Calculated properties

Formula & Space group & Case & experiment & Method & Coefficient of the T-linear term in the electronic heat capacity [mJ/(mol K²)] \\
\hline
trigonal Co$_{2}$Ir$_{2}$Ru (10$\bar{1}$0) & P$\bar{3}$m1, No. 164 & 6.9 Å thin film & - & PBEsol+DMFT & 82.65 \\
tetragonal Ni$_{4}$Rh (100) & I4/m, No. 87 & 8.4 Å thin film & - & PBEsol+DMFT & 80.40 \\
hexagonal NiP$_{2}$W & P6$_{3}$/mmc, No. 194 & - & - & PBEsol+DMFT & 2.484 \\
monoclinic P$_{4}$V & C2/c, No. 15 & - & - & PBEsol+DMFT & 8.735 \\
rhombohedral MoS$_{2}$ & R$\bar{3}$m, No. 166 & - & - & PBEsol+DMFT & 3.174 \\
B2 NiTi & - & - & - & PBEsol+DMFT & 7.946 \\
rock-salt NTi & Fm$\bar{3}$m, No. 225 & - & Sommerfeld coefficient = 2.5 mJ/(mol K²) (low-temperature specific heat) & PBEsol+DMFT & 2.328 \\
orthorhombic PdTi martensite & - & [001], [100] shear strain component = +3.38% & - & PBEsol+DMFT & 6.966 \\
NbC2 & P6/mmm & - & - & PBEsol+DMFT & 3.411 \\
corundum-type V2O3 & R-3c & - & - & PBEsol+DMFT & 80.10 \\
orthorhombic MgNi$_{2}$O$_{4}$ & Cmcm, No. 63 & fixed MgTi$_{2}$O$_{4}$ cell & - & PBEsol+DMFT & 51.471 \\
La3Rh2NiSn3 & P-62m & - & - & PBEsol+DMFT & 15.210 \\